Calculated properties

According to PBEsol+DMFT, IrNi4 (I4/m) has a γ of 36.150 mJ/(mol K²).

At the PBEsol+DMFT level, V2GaO6 (C2/m) shows a γ of 28.089 mJ/(mol K²).